DFT results

Within HSE06+D3, CsCl-type RhGd is found to have a μ_spin(Gd) of 7.10 μB and a μ_spin(Rh) of 0.41 μB.